Computed values

Calculations on BaSr2Pb2Nb4O15 in P3m1 with r2SCAN meta-GGA (remark: doubtful: the cell and its end members may not have kept one structure) yield a mixing energy relative to Ba3Pb2Nb4O15 and Sr3Pb2Nb4O15 in the P3m1 structure of -3.722 meV atom⁻¹.